DFT results

compound & space group & case & method & remark & result \\
\hline
trigonal PrPbRbBr$_{6}$ & P$\bar{3}$1c & - & r2SCAN+rVV10 & - & ΔH$_{f}$ -1.7 eV/atom \\
fluorite-type Al$_{2}$Cu & Fm$\bar{3}$m & spin-orbit: if heavy & r²SCAN & - & logarithmic average phonon frequency ω$_{log}$ 26.4 meV; λ⟨ω²⟩ (r2SCAN, with any SOC correction) 255 meV² \\
Sc$_{3}$InN(111) (Pm$\bar{3}$m) on top of MoS$_{2}$(0001) (R3m) & - & - & r2SCAN+rVV10 & this method failed a lab check: work of separation & work of separation 1.85 J m-2 \\
orthorhombic In$_{4}$PdSr & Cmcm & single In ↔ Pd site swap, charge: 0 & r²SCAN & - & defect formation energy E$_{form}$ of a closely spaced antisite pair 1.02 eV \\
6H-Ru$_{2}$LuBa$_{3}$O$_{9}$ & - & - & r²SCAN & - & energy above the convex hull 0.0 meV per atom; cohesive energy of the solid 5.77 eV/atom; crystal density 7.22 g/cc \\
monoclinic CeO$_{2}$H$_{2}$F & P2$_{1}$/m & - & r2SCAN+U shifted to the HSE06 gap & - & static refractive index n(0) 1.67; high-frequency dielectric constant 2.79; real refractive index (589 nm) 1.69; Δn (long-wavelength limit) 0.015; double refraction for 589 nm light 0.018; reciprocal dispersive power 61 \\
Mg2SnSiN4 & I-42m & - & r²SCAN & signs depend on the cell's orientation & linear electro-optic coefficient r$_{41}$ -1.03 pm/V; linear electro-optic coefficient r$_{63}$ -0.80 pm/V \\
tetragonal GaRhHfSc & P4mm & - & r²SCAN & - & electron occupation of the 3d subshell per scandium atom 1.8; occupied Sc 3d band centre relative to E$_{F}$ -2.38 eV; electron occupation of the 5d subshell per hafnium atom 3.0; occupied Hf 5d band centre relative to E$_{F}$ -2.90 eV; electron occupation of the 4d subshell per rhodium atom 8.3; occupied Rh 4d band centre relative to E$_{F}$ -3.16 eV \\
monoclinic C$_{6}$H$_{7}$NO$_{2}$S & Pc & - & r2SCAN+rVV10 & - & size of the S NMR quadrupolar coupling C$_{Q}$ 4.84 MHz; highest nuclear quadrupole resonance frequency of sulfur 2.47 MHz \\
SrMgSe2 & R3m & on the lattice of CaMgSe2 & HSE06 & - & computed minimum direct band gap 3.330 eV \\
tetragonal ZnNi$_{2}$Mg$_{2}$ & P4/mbm & - & r²SCAN & - & ω$_{p}$ 5.05 eV; rms electron group velocity at E$_{F}$ 4.69 ×10⁵ m/s; figure of merit ρ$_{0λ}$ 10.3 ×10⁻¹⁶ Ω m²; smallest principal plasma frequency 4.39 eV; maximum plasma energy ħω_p 6.15 eV; product of resistivity and electron mean free path along the most favourable axis 9.06 ×10⁻¹⁶ Ω m² \\
BaAcCrO4 & I4mm & - & r2SCAN+U & - & electron occupation of the 5p subshell per barium atom 5.8; DOS-weighted average of E − E$_{VBM}$ over occupied Ba 5p states -10.99 eV; electron occupation of the 3d subshell per chromium atom 4.1; DOS-weighted average of E − E$_{VBM}$ over occupied Cr 3d states -2.11 eV; electron occupation of the 6d subshell per actinium atom 1.1; DOS-weighted average of E − E$_{VBM}$ over occupied Ac 6d states -2.94 eV \\